Computed values

Crystal  Space group  Method  Result
Nb2AuC  R3m  r²SCAN  elastic constant (C11) 294 GPa; elastic constant (C12) 131 GPa; elastic constant (C13) 163 GPa; elastic constant (C33) 314 GPa; elastic constant (C44) 55.0 GPa; elastic constant (C14) 2.5 GPa
Ag6SrBa5  Cmmm, #65  r²SCAN  elastic constant (C44) 12.2 GPa; elastic constant (C55) 12.6 GPa; elastic constant (C66) 12.3 GPa